Fd-3m La2Zr2O7 (110)/Pnma La2TiO5 (001) junction by r²SCAN+rVV10 → work of separation 1.77 J/m2, minimum interfacial distance 1.92 angstrom, interface dipole Δ 0.255 eV
Fd-3m La2Zr2O7 (110)/P2/c Lu2WO6 (001) junction by r²SCAN+rVV10 → work of separation 1.76 J/m2, minimum interfacial distance 1.90 angstrom, interface dipole Δ -0.63 eV
R-3m Bi2Se3 (0001)/P6_3mc InN (0001)A junction by r²SCAN+rVV10 → work of separation 0.95 J/m2, minimum interfacial distance 1.86 angstrom, interface dipole Δ 0.87 eV
P6/mmm AlB2 (0001)/Cmcm Zr3AlN (010) junction by r²SCAN+rVV10 → work of separation 4.62 J/m2, minimum interfacial distance 2.25 angstrom, contact potential difference Φ(film) − Φ(substrate) 2.04 eV
Fm-3m Cu (111)/P2_1/c HfO2 (10-1) junction by r²SCAN+rVV10 (remark: this method failed a lab check: work of separation) → work of separation 1.14 J/m2
P6_3/mmc MoSe2 (0001)/F-43m AlP (110) junction by r²SCAN+rVV10 → work of separation 0.256 J/m2, minimum interfacial distance 3.35 angstrom, interface dipole Δ -0.0368 eV
Im-3m Nb(110) on P-1 Ca2V2O7(001) by r²SCAN+rVV10 (remark: this method failed a lab check: work of separation) → work of separation 2.23 J/m2
Fe2P-type Pd2Si (10−11) with an Ag (001) overlayer by r²SCAN+rVV10 → work of separation 2.08 J/m2, work of adhesion (capped at twice the metal surface energy) 2.08 J/m2, equilibrium contact angle 53 deg, film–substrate separation 1.74 angstrom
Fm-3m HfC (100)/C2/m Lu2Si2O7 (010) junction, fit 2 by r²SCAN+rVV10 (remark: this method failed a lab check: work of separation) → work of separation 1.45 J/m2
P6_3/mmc Ti (10-10)/I-42d AgAlTe2 (110) junction by r²SCAN+rVV10 (remark: this method failed a lab check: work of separation) → work of separation 2.32 J/m2
P21/c SrNb2O6(101) on P21/c Ag2SiS3(10-1) by r²SCAN+rVV10 → work of separation 0.531 J/m2, minimum interfacial distance 1.66 angstrom, interface dipole Δ -0.885 eV
bilayer BiTeCl by r²SCAN+rVV10 → work of separation 0.214 J/m2, interfacial shear stiffness 12.9 GPa/nm, interlayer gap between outermost atomic planes 3.002 angstrom
Rh(111) on VN(001) (rock salt structure) by r²SCAN+rVV10 → work of separation 2.64 J/m2, work of adhesion (capped at twice the metal surface energy) 2.64 J/m2, equilibrium contact angle 90.5 deg, film–substrate separation 2.02 angstrom
Ia-3 Sc2O3 (110)/F-43m BN (110) junction by r²SCAN+rVV10 → work of separation 2.03 J/m2, minimum interfacial distance 1.50 angstrom, interface dipole Δ -3.18 eV
P6_3mc CdSe (10-10)/R-3c Al2O3 (0001) junction by r²SCAN+rVV10 → work of separation 0.93 J/m2, minimum interfacial distance 2.31 angstrom, interface dipole Δ 1.80 eV